Computed values

According to r2SCAN+U+rVV10, MgFe2Br6 (Pnnm) has a calculated smallest valence-to-conduction band separation at the same k-point of 3.08 eV.

According to HSE06, BaSrHf2O6 (Imm2, No. 44) has a calculated smallest valence-to-conduction band separation at the same k-point of 5.56 eV, a ρ_calc of 7.96 g/cm3 and an energy above the convex hull of competing phases of 13 meV atom⁻¹.

At the HSE06 level, Ba2Zn4BiAs3 (P21/m, No. 11) shows a calculated smallest valence-to-conduction band separation at the same k-point of 0.30 eV.

According to r2SCAN+rVV10, Rb2Zn3SiP4 (C222, No. 21) has a calculated smallest valence-to-conduction band separation at the same k-point of 0.92 eV.